Simulation summary

cooperite (platinum monosulfide) (temperature: 600) was studied in DFT-r2SCAN, where its lattice thermal conductivity in its best direction at 600 K by the Boltzmann equation in r2SCAN equals 33.32 W/(m K), its mean lattice thermal conductivity with one isotope of each element at 600 K by the Boltzmann equation in r2SCAN equals 33.73 W/(m K), its share of the heat-carrying phonons' scattering that is by four-phonon collisions at 600 K by the Boltzmann equation in r2SCAN equals 16.8 %, its free path beyond which half of the heat is carried at 600 K by the Boltzmann equation in r2SCAN equals 79.0 nm, its lattice thermal conductivity along a at 600 K by the Boltzmann equation in r2SCAN equals 33.32 W/(m K) and its lattice thermal conductivity along b at 600 K by the Boltzmann equation in r2SCAN equals 33.32 W/(m K). chalcopyrite BeSiAs<sub>2</sub> (temperature: 600) was studied in DFT-r2SCAN, where its lattice thermal conductivity in its best direction at 600 K by the Boltzmann equation in r2SCAN equals 49.33 W/(m K), its mean lattice thermal conductivity with one isotope of each element at 600 K by the Boltzmann equation in r2SCAN equals 49.02 W/(m K), its share of the heat-carrying phonons' scattering that is by four-phonon collisions at 600 K by the Boltzmann equation in r2SCAN equals 22.12 %, its free path beyond which half of the heat is carried at 600 K by the Boltzmann equation in r2SCAN equals 186.2 nm, its lattice thermal conductivity along a at 600 K by the Boltzmann equation in r2SCAN equals 48.63 W/(m K) and its lattice thermal conductivity along b at 600 K by the Boltzmann equation in r2SCAN equals 48.63 W/(m K).